Computed values

compound	space group	theory	remark	total spin moment per formula unit [μB]
BaGa2H	P3m1, No. 156	r2SCAN	-	0.00
CoPtAs	F-43m	MS-B86bl	another spin order may be lower	0.83
RbScO2	R-3m, No. 166	r2SCAN	-	0.00
GdAuOSe	P4/nmm, No. 129	LDA	another spin order may be lower	7.0
MgAuAl	Pnma, No. 62	r2SCAN	-	0.00
CoFe	R-3m, No. 166	PBEsol	-	4.18
Y7Pt3	P63mc, No. 186	PBE	-	1.88
Cs2CuMnI5Cl	Fmm2	TM	another spin order may be lower	4.0
W2CoAl5	P4/mmm, No. 123	LDA	another spin order may be lower	1.55
Ti6Sb2H	P-4m2, No. 115	r2SCAN	-	4.32
CdGaAlS4	I-4, No. 82	HSE06	-	0.00
Rh3PtPbSb3	P3m1, No. 156	r2SCAN	-	0.00
MnPd2Pt	P4/mmm, No. 123	r2SCAN+SOC	other calculations of this phase find no net moment	4.70
LiCu2P2	I4/mmm, No. 139	r2SCAN	-	0.00
alpha-CsSb	-	r2SCAN	-	0.00
NaBaBO3	C2/m, No. 12	r2SCAN	-	0.00